{"formula": "Sn5GeSi4C2", "sg": "#8", "case": "+2% biaxial strain in (001), no Poisson relaxation", "xc": "r²SCAN", "lowest q = 0 optical phonon frequency ν_opt (minus sign if imaginary) [cm⁻¹]": 65.52}
{"formula": "calcium americium vanadium oxide (CaAmV2O8)", "sg": "#119", "xc": "r²SCAN shifted to the HSE06 gap", "long-wavelength limit of the optical refractive index n∞": 2.16, "electronic part of the relative permittivity (εel)": 4.68, "refractive index n (λ = 589 nm)": 2.46, "Δn (long-wavelength limit)": 0.246, "birefringence at 589 nm": 0.462, "photon energy at which the direct absorption coefficient reaches 1 μm⁻¹ [eV]": 2.20}
{"formula": "K2ReBr4F2", "sg": "#12", "xc": "r²SCAN+rVV10", "principal EFG component Vzz at the K site [×10²¹ V/m²]": -1.24, "potassium electric field gradient (EFG) asymmetry parameter": 0.50, "unsigned quadrupole coupling constant (QCC) of K [MHz]": 1.80, "highest-frequency K NQR line [MHz]": 0.937, "principal EFG component Vzz at the Re site [×10²¹ V/m²]": -23.5, "rhenium electric field gradient (EFG) asymmetry parameter": 0.00}
{"formula": "hafnium zirconium palladium antimonide (Hf2ZrPd4Sb4)", "sg": "#121", "xc": "r²SCAN", "energy above the ground-state hull [meV atom⁻¹]": 0.0, "E_coh [eV atom⁻¹]": 4.87, "density [g/cc]": 9.04, "formation energy E_f calculated with spin–orbit coupling (SOC) [eV atom⁻¹]": -0.776}
{"formula": "ordered In0.5Ga0.5N", "sg": "#122", "case": "point defect N_In", "xc": "HSE", "ε(+2/+1) − Ev [eV]": 0.54, "Ec − ε(+2/+1) [eV]": 0.95}
{"formula": "Co4PdPt4", "sg": "I4/mmm", "xc": "r²SCAN", "lightness (L*)": 88, "color coordinate a*": -1, "colour coordinate b*": 3, "chroma C*": 3}
{"formula": "ordered Mg0.5Zn0.5O", "sg": "#166", "case": "hole carriers", "xc": "r²SCAN + SOC", "thermopower at 900 K for a doping level of 1e+18 cm⁻³ [μV/K]": 920, "thermopower at 900 K for a doping level of 1e+19 cm⁻³ [μV/K]": 721, "thermopower at 900 K for a doping level of 1e+20 cm⁻³ [μV/K]": 523, "thermopower at 900 K for a doping level of 1e+21 cm⁻³ [μV/K]": 327}
{"formula": "Ba-Zn-Ga compound BaZn3Ga2", "sg": "#12", "xc": "r²SCAN", "N_5d(EF) of Ba in states/(eV·Ba atom)": 0.36, "N_3d(EF) of Zn in states/(eV·Zn atom)": 0.010, "N_4s(EF) of Ga in states/(eV·Ga atom)": 0.023, "N_4p(EF) of Ga in states/(eV·Ga atom)": 0.42}